{"compound": "ordered Sr0.5Ca0.5O", "space_group": "I41/amd, #141", "system": "gap: HSE06", "method": "the Bethe-Salpeter equation (on r2SCAN's bands, from HSE06's gap)", "optical gap (first bright exciton, based on the HSE06 fundamental gap) [eV]": 4.50}
{"compound": "SrCuSi", "space_group": "P-6m2", "method": "r2SCAN", "density [g/cm^3]": 4.39, "cohesive energy [eV/atom]": 3.83, "density of states at the Fermi level [per eV per atom]": 0.50}
{"compound": "Rb2AgF4", "space_group": "Cmce", "method": "r2SCAN", "remark": "the magnetic order is undecided", "magnetic moment per atom [μ_B/atom]": 0.1}
{"compound": "S7Sc2Sn3", "space_group": "C2/m, #12", "method": "r2SCAN+rVV10", "average electron effective mass [m_0]": 0.47}